Simulation summary

Formula, Space group, System, Method, Result
triclinic PtRuU4, "P1, No. 1", -, DFT-r2SCAN, D(E_F) with spin-orbit interaction 1.51 per eV per atom
tetragonal HfSbTi, "I4mm, No. 107", on the lattice of TiNbSb, DFT-HSE06, calculated bandgap 0.00 eV
rhombohedral CuInNiSr, "R3m, No. 160", -, DFT-r2SCAN, volume-normalised absorption cross-section of a small spherical particle in water over 400–700 nm 30 μm²/μm³; volume-normalised absorption cross-section of a small spherical particle in water over 700–1350 nm 7.4 μm²/μm³
triclinic CaO10SrTi4, "P1, No. 1", -2% biaxial strain in the (100) plane, DFT-PBEsol, volume per atom 12.5 Å³ per atom
tetragonal CCa2InIr, "P4/mmm, No. 123", -, DFT-r2SCAN, 2p-projected electron count per C site in the occupied bands 3.6; occupied C 2p band center relative to the Fermi level -3.60 eV
orthorhombic Sr2CmO4, "Pbam, No. 55", -, DFT-r2SCAN, main component V_zz of the EFG tensor at Sr -5.04 ×10²¹ V/m²; asymmetry parameter η of the Sr EFG tensor 0.43; magnitude of C_Q(Sr) 37.2 MHz; highest nuclear quadrupole resonance frequency of strontium 6.10 MHz
hexagonal Cu2Hf3In3, "P-62m, No. 189", -, DFT-r2SCAN, PDOS(E_F) of hafnium 5d orbitals per eV per atom of Hf 1.17; PDOS(E_F) of copper 3d orbitals per eV per atom of Cu 0.21; PDOS(E_F) of indium 5s orbitals per eV per atom of In 0.008; PDOS(E_F) of indium 5p orbitals per eV per atom of In 0.16
monoclinic Cl10Sc7, "C2/m, No. 12", -, DFT-r2SCAN, elastic modulus c11 22.8 GPa; elastic modulus c12 10.6 GPa; elastic modulus c13 9.0 GPa; elastic modulus c22 83.1 GPa; elastic modulus c23 12.9 GPa; elastic modulus c33 29.5 GPa